With DFT-r2SCAN, we obtain for tetragonal Sc₂MgIr₄In (P4/mmm) a N(EF) including spin-orbit coupling of 0.29 per eV per atom.
Calculations on tetragonal Hf₃TaRu₂ (P4/mmm) with DFT-r2SCAN yield a G-modulus of 92.1 GPa, a Young's modulus of 236 GPa, a Poisson's ratio σ of 0.28, a volumetric mass density of 14.2 g/cm^3, a bulk modulus −V(∂P/∂V) of 181 GPa and an A^U of 0.12.
Calculations on monoclinic LiYO₂ with DFT-r2SCAN yield a G-modulus of 50.4 GPa, a Young's modulus of 132 GPa, a Poisson's ratio σ of 0.30, a volumetric mass density of 4.10 g/cm^3, a bulk modulus −V(∂P/∂V) of 105 GPa and an A^U of 0.56. In the lab, LiYO2 (phase not stated) shows a density of 4.12 g/cm³.
With DFT-HSE06, we obtain for trigonal HgU₂I₆ (P3̄1m) a calculated smallest valence-to-conduction band separation at the same k-point of 2.44 eV.
With DFT-r2SCAN, we obtain for cubic Bi₁₃O₂₀ (1 1 0) (I23) a surface energy of 0.54 J m⁻².
Calculations on HgCd3Se2Te2 (R3m) (-3% biaxial strain in the (10-10) plane) with PET-OMAD-S (machine-learned potential) yield an average volume per atom of 30.4 Å3/atom.
Calculations on monoclinic LaLu₂F₃At₆ (Cm) with r2SCAN+D3(BJ) yield an average volume per atom of 30.2 Å3/atom.
Calculations on triclinic C₁₈H₂₈Cl₂F₁₀P₂Pd (P1̄) with r2SCAN+rVV10 shifted to the HSE06 gap yield a n (λ = 589 nm, E at 21° to b) of 1.63, a principal refractive index at 589 nm (axis inclined 34° to c) of 1.70 and a RI (589 nm, ⊥ bc plane) of 1.72.
With DFT-HSE06, we obtain for the (010) surface of LiMgCl2Br (P21/m) (9.4 Å film) a surface IP of 7.81 eV.
Calculations on hexagonal URuSn (P6̄2m) with DFT-r2SCAN yield an elastic tensor component C11 of 184 GPa, an elastic tensor component C12 of 106 GPa, an elastic tensor component C13 of 107 GPa, an elastic tensor component C33 of 203 GPa and an elastic tensor component C44 of 59.6 GPa.
With DFT-r2SCAN, we obtain for trigonal Li₃AmP₂ (P3̄m1) a minimum lithium–phosphorus bond distance d_min of 2.50 Å, a distance between nearest lithium atoms of 2.59 Å and a minimum americium–phosphorus bond distance d_min of 2.94 Å.
Calculations on the trigonal CaZn₂P₂ (101̄1)/tetragonal BaTiO₃ (100) interface with r2SCAN+rVV10 yield a work per unit area to separate the interface into two free surfaces of 1.28 J m⁻², a d_min (film–substrate) of 2.31 Å and an interface dipole (ID) of 0.0757 eV.
With r2SCAN with HSE06 band edges, we obtain for Sm on Hg's site in Cu2HgGeSeS3 (Cm) (remark: 4f levels left out) a transition level ε(+/0) measured from the VBM of 0.94 eV and a transition level ε(+/0) measured down from the CBM of 0.01 eV.
With DFT-r2SCAN, we obtain for KCaBO3 (P63/mmc) a formation energy relative to the convex hull of 0.0 meV per atom, a cohesion energy of 5.71 eV/atom and a volumetric mass density of 2.84 g/cm^3.
With DFT-r2SCAN, we obtain for ScSn3 (Pm-3m) a width of the photon-energy interval showing hyperbolic behaviour of 0.00 eV, a CIELAB chroma C*ab of 0.0, a CIE L* of 87, an a* value of 0.00, a CIE 1976 colour parameter b* of 0.0 and a smallest principal plasma frequency ħω_p of 7.30 eV.
Calculations on rhombohedral MnSeS (R3m) (temperature: 300 K) with r2SCAN+rVV10 yield a cubic force at classical thermal amplitudes (% of harmonic) of 18, a percent of heat-carrying phonon scattering due to four-phonon processes of 8 and a 100 × κC/(κP + κC) of 0.00.
With DFT-r2SCAN, we obtain for Nb5B6 (Cmmm) (+1% biaxial strain in the (001) plane, other dimensions held) an average nearest-neighbor distance of 2.113 Å, a shortest Nb nearest-neighbour distance of 2.382 Å and a maximum distance from Nb to its first-shell neighbors of 2.609 Å.
Calculations on ZnGeSb (P-3m1) with PET-OMAD-S (machine-learned potential) (remark: without LO-TO splitting) yield a highest phonon wavenumber at q = 0 (without LO–TO splitting) of 234 cm⁻¹.
With r2SCAN+rVV10, we obtain for triclinic K₃H₂At₃ (P1̄) a distance between nearest hydrogen atoms of 0.75 Å, a minimum potassium–hydrogen bond distance d_min of 2.78 Å, a minimum hydrogen–astatine bond distance d_min of 3.09 Å and a minimum potassium–astatine bond distance d_min of 3.55 Å.
Calculations on hexagonal Na₂TaVSe₄ (P6̄m2) with DFT-r2SCAN yield an absolute value of the spin moment μS at the V site (SOC included) of 1.71 μ_B.
Calculations on a neutral As-on-Ga antisite defect (As(Ga)) (site 2 of 3) in monoclinic In₃Ga₃P₅As (Pm) (24-atom simulation cell) with TPSS yield a total spin moment ms of the cell of 0.001 μ_B and a highest spin moment of any atom of 0.000 μ_B.
Calculations on a random alloy of Mn0.25Co0.75Sn2 (I4/mcm) with DFT-r2SCAN yield a formation energy of 0.10 eV/atom.
With DFT-r2SCAN, we obtain for triclinic strontium lithium nitridoaluminate (LiSrAl₃N₄) (P1̄) an electron Fröhlich coupling constant of 1.64, an electron polaron binding energy of 105 meV, an electron-polaron mass m_pol of 0.71 m0, a Fröhlich polaron coupling constant for holes of 2.49, a hole polaron stabilization energy of 162 meV and a polaron mass for holes of 2.0 m0.
With DFT-r2SCAN, we obtain for FeNi2InN (P4/mmm) an imaginary part of the dielectric constant due to interband transitions at 0.5 eV of 24, an imaginary part of the dielectric constant due to interband transitions at 0.75 eV of 24, an imaginary part of the dielectric constant due to interband transitions at 1 eV of 22, an imaginary part of the dielectric constant due to interband transitions at 1.25 eV of 20, an imaginary part of the dielectric constant due to interband transitions at 1.5 eV of 18 and an imaginary part of the dielectric constant due to interband transitions at 2 eV of 13.
With DFT-PBEsol, we obtain for tetragonal CuScSiTe₄ (I4̄) a frequency of the lowest Γ-point optical mode (negative values denote imaginary frequencies) of 36.26 cm⁻¹.
With rVV10, we obtain for triclinic AuTeH (P1̄) a frequency of the lowest Γ-point optical mode (negative values denote imaginary frequencies) of 32.33 cm⁻¹.
Calculations on monoclinic Hf₆Ni₂S (C2/m) with DFT-r2SCAN yield an average Bader volume of Hf of 17.9 Å3, an average Bader volume of Ni of 20.7 Å3 and an average Bader volume of S of 19.4 Å3.
With DFT-r2SCAN, we obtain for orthorhombic MgRh₂Ir (Cmmm) a lightness (L*) of 89, an a* of -2, a CIE 1976 b* coordinate of 6 and a CIELAB chroma C* of 6.
Calculations on Cu3GeO5 (P-1) with DFT-HSE06 yield a highest magnetic moment on any atom of 0.73 μ_B, a spontaneous magnetization of 0.00 T and a magnetic energy difference ΔE = E_other − EFM (lowest-energy other order) of -31 meV per magnetic atom.
Calculations on monoclinic C₃H₆IN₃S₂ (C2/c) with r2SCAN+rVV10 shifted to the HSE06 gap yield a principal refractive index at 589 nm (52° from a) of 1.73, a refractive index at 589 nm for light polarized along b of 2.10 and a principal refractive index at 589 nm (axis inclined 32° to c) of 2.16.
Calculations on tetragonal SrRhSn (P4/nmm) with r2SCAN+rVV10 yield a minimum rhodium–tin bond distance d_min of 2.67 Å and a minimum strontium–rhodium bond distance d_min of 3.26 Å.
With DFT-r2SCAN, we obtain for monoclinic ordered ZrSn₀.₂₅Si₀.₇₅ (P2₁/m) a calculated Eg of 0.00 eV.